{"formula": "La2MoO6", "sg": "P-3m1", "xc": "r2SCAN", "magnetic moment [μB per formula unit]": 0.00}
{"formula": "K₂TlLu₃O₆", "sg": "No. 12", "xc": "HSE06", "magnetic moment [μB per formula unit]": 0.00}
{"formula": "Tb2In3Sn3", "sg": "Pmmm", "xc": "r²SCAN+rVV10", "remark": "4f moments left out", "magnetic moment [μB per formula unit]": 0.00}
{"formula": "Ti₃SeBr₇", "sg": "No. 143", "xc": "r²SCAN+U+rVV10", "magnetic moment [μB per formula unit]": 3.00}